First-principles data

formula & symmetry & method & Sommerfeld coefficient [mJ/(mol K²)] \\
\hline
ZrSn$_2$ & No. 70 & PBEsol with the coupling to phonons & 3.09 \\
Ti$_2$RuRh & No. 225 & PBEsol with the coupling to phonons & 14.11 \\
LiPtH$_2$ & No. 123 & PBEsol with the coupling to phonons & 1.98 \\
α-ditantalum carbide & No. 164 & PBEsol with the coupling to phonons & 1.79 \\
A15 Cr$_3$Ge & - & PBEsol with the coupling to phonons & 10.03 \\
HfTiZn & No. 107 & PBEsol with the coupling to phonons & 10.46 \\
HfTiN$_2$ & No. 141 & PBEsol with the coupling to phonons & 6.65 \\
ZrTa3C4 & P4/mmm & PBEsol with the coupling to phonons & 10.00 \\
ScOs$_2$Si$_2$ & No. 139 & PBEsol with the coupling to phonons & 9.09 \\
BaAu$_2$Ge$_2$ & No. 139 & PBEsol with the coupling to phonons & 7.65 \\
Sc3TlN & Pm-3m, #221 & PBEsol with the coupling to phonons & 6.19 \\
Th$_2$Ni$_2$SnBi & No. 115 & PBEsol with the coupling to phonons & 11.20 \\